First-principles data

1. Y6MgSn2S14 (P3, No. 143): r2SCAN shifted to the HSE06 gap RI (long-wavelength limit) 2.53, electronic part of the relative permittivity (εel) 6.41, refractive index n (λ = 589 nm) 2.69, Δn (long-wavelength limit) 0.069, birefringence (λ = 589 nm) 0.090, Abbe no. 13